First-principles data

r²SCAN run on In₈Sr (I4/mmm) finished: width of the photon-energy interval showing hyperbolic behaviour = 0.00 eV, chroma = 1, L* = 93, a* value = -1, CIE b* = 0.00, lowest principal plasma energy = 5.05 eV
r²SCAN+U run on Fe₂CdLaO₆ (Pmc2₁) (remark: the magnetic order is undecided) finished: maximum local moment m_max = 3.72 μB, volume magnetization μ_0M = 0.00 T, abs((N_↑ − N_↓)/(N_↑ + N_↓)) at E_F = 0.0 %, min(E_non-FM) − E_FM = -27 meV per magnetic atom